Zr₂V₃Ir (space group #166) / SevenNet-l3i5 (machine-learned potential) / Voigt–Reuss–Hill shear modulus 17.29 GPa / Hill-averaged Young's modulus 50.31 GPa / elastic stiffness constant C11 193.3 GPa / elastic stiffness constant C12 170.2 GPa / elastic stiffness constant C13 174.6 GPa / elastic stiffness constant C33 259.2 GPa
AgNaSn₂F₆ (space group #146) / SevenNet-0 (machine-learned potential) / Voigt–Reuss–Hill shear modulus 4.36 GPa / Hill-averaged Young's modulus 12.16 GPa / elastic stiffness constant C11 41.72 GPa / elastic stiffness constant C12 31.18 GPa / elastic stiffness constant C13 10.82 GPa / elastic stiffness constant C33 16.55 GPa